| compound | symmetry | functional | result | experimental value |
|---|---|---|---|---|
| Na2ZrSi4O11·2H2O | P21/c | DFT (r2SCAN) | formation energy relative to the convex hull 0.0 meV per atom; cohesion energy 5.57 eV/atom; density 2.72 g/cc | - |
| AgCoF4 | P2_1/c, #14 | r²SCAN+U | formation energy relative to the convex hull 0.0 meV per atom; density 5.34 g/cc | - |
| AgInGa2Cl8 | P-3, #147 | r²SCAN+rVV10 | formation energy relative to the convex hull 17 meV per atom; cohesion energy 3.11 eV/atom; density 3.44 g/cc | - |
| TlMo2O2Cl7 | P-1 | r²SCAN+U+rVV10 | formation energy relative to the convex hull 30 meV per atom; density 3.96 g/cc; energy of formation including the spin-orbit interaction -1.246 eV/atom | - |
| LiInMo3O8 | P3m1 | r²SCAN+U | formation energy relative to the convex hull 72 meV per atom; density 6.23 g/cc | - |
| rhombohedral yttrium oxide fluoride | - | DFT (r2SCAN) | formation energy relative to the convex hull 0.0 meV per atom; cohesion energy 6.82 eV/atom; density 5.23 g/cc | density = 5.23 g/cm³ (rhombohedral, powder, X-ray density, X-ray diffraction) |
| SrCaNp2O8 | P2/c, #13 | DFT (r2SCAN) | formation energy relative to the convex hull 42 meV per atom; cohesion energy 6.17 eV/atom; density 7.55 g/cc; energy of formation including the spin-orbit interaction -3.258 eV/atom | - |
| BaPb2MnBr8 | P2/m, #10 | r²SCAN+U+rVV10 | formation energy relative to the convex hull 83 meV per atom; density 4.94 g/cc; energy of formation including the spin-orbit interaction -1.349 eV/atom | - |
| C5H5N3OS | P2_1/c, #14 | r²SCAN+rVV10 | formation energy relative to the convex hull 269 meV per atom; cohesion energy 4.78 eV/atom; density 1.58 g/cc | - |
| K2GePoO6 | R3, #146 | DFT (r2SCAN) | formation energy relative to the convex hull 42 meV per atom; cohesion energy 3.93 eV/atom; density 5.01 g/cc; energy of formation including the spin-orbit interaction -1.377 eV/atom | - |
| CsIrTeO6 | Imma, #74 | DFT (r2SCAN) | formation energy relative to the convex hull 3 meV per atom; cohesion energy 4.20 eV/atom; density 6.94 g/cc; energy of formation including the spin-orbit interaction -1.199 eV/atom | - |
| YAg2BiSe4 | P2/m, #10 | DFT (r2SCAN) | formation energy relative to the convex hull 25 meV per atom; cohesion energy 3.63 eV/atom; density 7.02 g/cc; energy of formation including the spin-orbit interaction -0.817 eV/atom | - |
| CuMg2TeO6 | P1, #1 | r²SCAN+U | formation energy relative to the convex hull 39 meV per atom; density 5.22 g/cc; energy of formation including the spin-orbit interaction -1.895 eV/atom | - |
| Bi2CmO4I | P4/mmm, #123 | DFT (r2SCAN) | formation energy relative to the convex hull 0.0 meV per atom; cohesion energy 4.61 eV/atom; density 9.28 g/cc; total moment μ_tot 0.00 μB per formula unit; energy of formation including the spin-orbit interaction -1.862 eV/atom | - |
| Ba2Zn(BO3)2 | R-3m, #166 | DFT (r2SCAN) | formation energy relative to the convex hull 22 meV per atom; cohesion energy 5.90 eV/atom; density 5.53 g/cc | - |
| LiBe2AlTe4 | I-42m, #121 | r²SCAN+rVV10 | formation energy relative to the convex hull 41 meV per atom; cohesion energy 3.50 eV/atom; density 4.57 g/cc; energy of formation including the spin-orbit interaction -0.593 eV/atom | - |